Calculated properties

compound & space group & case & theory & result & experimental value \\
\hline
hexagonal La2O3 & P-3m1, #164 & pair made of La-site Ge and an interstitial H atom (Ge(La)–H(i)) & HSE06 & net magnetic moment of the defect with charge +2 0 μ_B & - \\
Y2Sc3Si4 & Pnma, #62 & - & r2SCAN & mean Y Bader volume 16.5 Å³; mean Sc Bader volume 11.8 Å³; mean Si Bader volume 28.7 Å³ & - \\
Pt2CuGa & I4/mmm, #139 & - & r2SCAN & density of states at the Fermi level with spin-orbit coupling 0.24 per eV per atom & - \\
Sr2ZnO2I2 & C2/m, #12 & - & r2SCAN & static dielectric constant ε_0 11.3 & - \\
W3B & Cmcm, #63 & - & r2SCAN & L* 79; CIELAB a* (+ red, − green) 0.00; b* value 2; CIE 1976 a,b chroma 2 & - \\
RhPt & R-3m & - & PET-OMat-S (machine-learned potential) & lowest ω_opt(Γ) (< 0 if imaginary) 57.11 cm^-1 & - \\
TaMoS3Se & Cm, #8 & 2D form, layer count 2 & r²SCAN+D3(BJ) & cleaving energy 0.50 J/m2 & - \\
Zn2PtO4 & Imma & - & r²SCAN + spin-orbit coupling & VB spin splitting 0.00 meV; spin-splitting coefficient α_VB 0.00 eV Å; magnitude of the conduction-band spin splitting 0.00 meV; linear spin-splitting coefficient of the conduction band 0.00 eV Å & - \\
HfTi2InC & P4/mmm, #123 & - & r2SCAN & electric field gradient (EFG) V_zz at carbon nuclei 0.27 ×10²¹ V/m²; (V_xx − V_yy)/V_zz at the C site 0.05 & - \\
Rh2Pt9Au & P4/mmm, #123 & - & r2SCAN & free-carrier plasma frequency 6.07 eV; Fermi velocity v_F (rms) 4.32 ×10⁵ m/s; resistivity–mean free path product (ρλ) 6.98 ×10⁻¹⁶ Ω m²; smallest principal plasma frequency 5.64 eV; largest principal plasma frequency 6.27 eV; resistivity–mean free path product along the best axis 6.58 ×10⁻¹⁶ Ω m² & - \\
Lu2Ir2O7 & Fd-3m, #227 & - & r2SCAN & E_coh with spin-orbit coupling 6.02 eV per atom & - \\
Na2InAcF8 & P2/m & - & r²SCAN + spin-orbit coupling & VB spin splitting 0.00 meV; spin-splitting coefficient α_VB 0.00 eV Å; magnitude of the conduction-band spin splitting 0.00 meV; linear spin-splitting coefficient of the conduction band 0.00 eV Å & - \\
Y3Tl & Pm-3m, #221 & ε_biax = -0.75% in the (111) plane & OFR2 & electronic density of states near the Fermi level (within about 0.2 eV) 1.476 states/eV per atom; mean Fermi velocity ⟨v_F⟩ 2.261 10⁵ m/s; energy difference ΔE with respect to the unstrained lattice 1.099 meV atom⁻¹; average in-plane normal stress (+ tensile, − compressive) -0.787 GPa & - \\
Ir2ZrSn & P63/mmc, #194 & - & r2SCAN & second-order elastic constant C11 309 GPa; second-order elastic constant C12 190 GPa; second-order elastic constant C13 142 GPa; second-order elastic constant C33 271 GPa; second-order elastic constant C44 63.0 GPa & - \\
In2GeS4 & C2/m, #12 & - & r²SCAN shifted to the HSE06 gap & computed offset of the absorption onset above the band gap 0.70 eV; direct optical absorption onset E_onset at 10 μm⁻¹ 1.96 eV; direct absorption coefficient at 589 nm 15 per μm; theoretical maximum power conversion efficiency of a 0.5 μm thick solar cell from direct absorption 15.0 % & - \\
Cd4S3Te & Cm & -1.5% uniaxial strain along [100], other dimensions held & PBEsol & energy difference ΔE with respect to the unstrained lattice 1.475 meV atom⁻¹; σ_uniaxial (tensile > 0) -1.177 GPa & - \\
TaFeNiIr & Pmmm & - & r2SCAN & electric field gradient (EFG) V_zz at tantalum nuclei 5.55 ×10²¹ V/m²; unsigned quadrupole coupling constant (QCC) of Ta 426 MHz; (V_xx − V_yy)/V_zz at the Fe site 0.97 & - \\
MgY2SnO6 & R-3, #148 & - & PBEsol & lowest ω_opt(Γ) (< 0 if imaginary) 149.4 cm^-1; ε_∞ (isotropic average) 4.111; directionally averaged long-wavelength refractive index 2.028; refractive index difference n_e − n_o -0.025 & - \\
rhombohedral Sb2Se3 & - & - & r²SCAN+rVV10 & heat of formation -0.27 eV per atom & Sb2Se3 (orthorhombic, Pnma): formation enthalpy -127.6 kJ/mol (298 K) \\
LuB2C & Pbam, #55 & - & r2SCAN & number of electrons in occupied 2p states per C atom 3.3; DOS-weighted average of E − E_F over occupied C 2p states -5.39 eV & - \\
La8GeSe4S3 & R-3m & - & r²SCAN+rVV10 & 5d-projected local density of states at the Fermi level per eV per lanthanum atom 0.67; 4f-projected local density of states at the Fermi level per eV per lanthanum atom 0.15; 4s-projected local density of states at the Fermi level per eV per germanium atom 0.002; 4p-projected local density of states at the Fermi level per eV per germanium atom 0.15; 4p-projected local density of states at the Fermi level per eV per selenium atom 0.068; 3p-projected local density of states at the Fermi level per eV per sulfur atom 0.043 & - \\
Pr3Pt3Sb4 & I-43d, #220 & - & r2SCAN & mean net atomic charge of Pr from Bader analysis 1.64 e; mean net atomic charge of Pt from Bader analysis -1.29 e; mean net atomic charge of Sb from Bader analysis -0.26 e & - \\
Nb8Fe & Fmmm, #69 & (010) surface plane, 4.8 Å slab & MACE-MPA-0 (machine-learned potential) & surface formation energy 2.27 J/m2 & - \\
cobalt blue (CoAl2O4) & - & (110) surface plane, outermost layer half a plane of Al, subsurface O, from the bulk band edges & r²SCAN+U & CBM depth below vacuum 2.21 eV & - \\
Ge3As2Se6 & R-3m, #166 & (01-18) surface plane, outermost layer half a plane of Ge, subsurface Se, Ge, Se and As & r²SCAN+rVV10 & surface formation energy 0.31 J/m2 & - \\
Li2BaMg(PO4)2 & P-3 & at 300 K & r2SCAN & 100 × F_cubic/F_harmonic at classical thermal displacements 14; percentage contribution of four-phonon processes to the scattering of heat-carrying phonons 10; percent of lattice heat conduction due to interband phonon tunneling 13 & - \\
Ca8P5Br & I-4 & - & r2SCAN & bulk-to-shear modulus ratio 1.57; longitudinal wave velocity 5.69 km/s; transverse speed of sound 3.34 km/s; Debye velocity 3.70 km/s; θ_D 381 K; κ_ph,min 0.82 W/(m K) & - \\
ZnSeO3 & Pbca, #61 & - & r2SCAN & m_e*[010] 1.0 mₑ; electron effective mass m_e* along the a direction 1.3 mₑ; m_e* along c 1.6 mₑ & - \\
K3NdBi2Se6 & C2/m, #12 & - & r²SCAN+rVV10 & electric field gradient (EFG) V_zz at bismuth nuclei -2.30 ×10²¹ V/m²; (V_xx − V_yy)/V_zz at the Bi site 0.01; unsigned quadrupole coupling constant (QCC) of Bi 23.4 MHz; frequency of the uppermost Bi NQR line 3.91 MHz & - \\
CrCuTe4 & P2/m, #10 & +3% (100) biaxial strain, out-of-plane dimension fixed & HSE06 & electronic density of states near the Fermi level (within about 0.2 eV) 0.161 states/eV per atom; DOS spin polarization near E_F 40.01 %; maximum spin magnetic moment on a single atom 3.478 μ_B; energy difference ΔE with respect to the unstrained lattice 13.10 meV atom⁻¹; average in-plane normal stress (+ tensile, − compressive) 2.429 GPa & - \\
La2NiZnC & P4/mmm, #123 & - & r2SCAN & width of the energy range where the principal components of Re ε differ in sign 0.00 eV; mean interband ε″ (800–2500 nm) 33 & - \\
In(110)/SrTe(100) & - & - & r²SCAN+rVV10 & minimum distance across the interface d_min 3.31 Å; interface dipole potential 0.66 eV & - \\